{"compound": "α-LiSiON", "method": "r²SCAN, static, by perturbation theory", "maximum co-polarised NLO coefficient d in the static limit [pm/V]": 0.41, "static powder d_eff [pm/V]": 0.32}
{"compound": "rhombohedral Si2B3O6N", "space_group": "R32, #155", "method": "r²SCAN, static, by perturbation theory", "maximum co-polarised NLO coefficient d in the static limit [pm/V]": 2.62, "static powder d_eff [pm/V]": 1.81}